DFT results

Crystal  Space group  Functional  Remark  Formation energy [eV per atom]
Y2ScAu  Imm2  LDA  doubtful: it includes the strain energy of another functional's geometry  -0.41
Ba2In3PaTe6  C2/m  r2SCAN+rVV10  -  -1.04
Cs3Br2Cl  Immm  r2SCAN+rVV10  -  -2.11
ZrTaMo4  Cmmm  r²SCAN  -  -0.11